Calculated properties

AuCo3Sb12 (space group R-3, #148), V(Co)^{×} defect, 32-atom cell, from the pure elements by DFT (r2SCAN) => formation energy 1.4 eV
AlZnCoRh (space group F-43m, #216), V(Zn)^{×} defect, 32-atom cell, from the pure elements by DFT (PBEsol) => formation energy 2.6 eV
BiPt6Mg (space group P4/mmm, #123), Bi(Pt)^{×} defect (next to 4 Bi and 8 Pt), 32-atom cell, from the pure elements by hybrid DFT (HSE06) (remark: doubtful: it includes the strain energy of another functional's geometry) => formation energy 2.8 eV
Ca2IrO4 (space group Cmmm), neutral O vacancy (5-fold site), 28-atom cell, from the pure elements by SevenNet-0 (machine-learned potential) => formation energy 3.8 eV